DFT results

With r²SCAN+rVV10, we obtain for orthorhombic SnBrF (Pnma, orthorhombic) a volume of the unit cell (Z = 4) of 276.4 Å³.

With SevenNet-0 (machine-learned potential), we obtain for cubic Sb (Fm3̄m, cubic) a volume of the unit cell (4 atoms) of 110.2 Å³.

Calculations on tetragonal GaYSr (I4/mmm, tetragonal) with r²SCAN+SOC yield a volume of the unit cell (Z = 4) of 386.4 Å³.

With HSE06, we obtain for TiNb3O6 (R-3) a cell volume V (hexagonal axes, 60 atoms) of 776.4 Å³ and a volume per atom of 12.94 Å³.

With LDA, we obtain for orthorhombic Ru₂ReY₂ (Immm, orthorhombic) a unit-cell volume of 192.1 Å³ and a number of atoms in the cell of 10.

Calculations on H2NiO2 (P3m1) with rev-vdW-DF2 (remark: not the ground state) yield a unit cell volume (Z = 1) of 40.50 Å³.

Calculations on 4H-SiC with vdW-DF-C09 yield a volume of the conventional unit cell of 84.71 Å³, a number of atoms in the cell of 8 and a volume per atom of 10.59 Å³.

With r2SCAN, we obtain for hexagonal GaInNb₄C₂ (P6̄m2, hexagonal) a unit cell volume (8 atoms) of 121.0 Å³ and a volume per atom of 15.13 Å³.